Simulation summary

Zr₃Ta₂Ga₃C (Cmcm)
functional: r²SCAN
unit cell volume (Z = 4): 608.0 Å³

WGeSi (Amm2)
functional: GGA-PBE
volume of the conventional unit cell: 349.4 Å³
number of atoms in the cell: 24
volume per atom: 14.56 Å³

Ba₂MgSO₆ (Fm3̄m)
functional: GGA-PBEsol
cell volume V: 469.1 Å³
number of formula units Z: 4

CsRbCu2F6 (I422)
functional: GGA-PBEsol
unit-cell volume: 304.7 Å³
number of atoms in the cell: 20

InAl₂BN₄ (P4̄2m)
functional: SCAN
cell volume: 81.66 Å³
number of formula units Z: 1

Sc5Sb4Te (Immm)
functional: r2SCAN+rVV10
unit cell volume: 502.8 Å³
number of atoms in the cell: 20

niobium trialuminide (NbAl₃) (P4/mmm)
functional: PET-OMat-S (machine-learned potential)
unit cell volume: 67.42 Å³
number of atoms in the cell: 4

LiMnP (P4/nmm)
functional: r2SCAN+rVV10
volume of the unit cell (Z = 2): 93.36 Å³

L12 VCo₃
functional: MACE-MPA-0 (machine-learned potential)
volume of the conventional unit cell: 43.99 Å³
number of atoms in the cell: 4

Ge3Si (P-4m2)
functional: r2SCANh
unit cell volume: 87.52 Å³
number of formula units Z: 1
volume per atom: 21.88 Å³

MoV2C2 (R-3m)
functional: AM05
unit-cell volume (hexagonal axes, 15 atoms): 157.1 Å³

calcium dioxide (CaO₂) (P6/mmm)
functional: GGA-PBE
conventional cell volume: 35.85 Å³
number of formula units Z: 1